First-principles data

| compound | symmetry | functional | static refractive index n(0) | ε$_∞$ | refractive index at 589 nm | Abbe coefficient | direct absorption edge (α = 1 μm⁻¹) [eV] | theoretical absorption onset relative to the band gap [eV] |
|---|---|---|---|---|---|---|---|---|
| ordered Mg$_{0.75}$Cd$_{0.25}$Te | P$\bar{4}$3m | r²SCAN+rVV10 shifted to the HSE06 gap | 2.36 | 5.56 | 2.53 | 9.4 | 2.78 | 0.03 |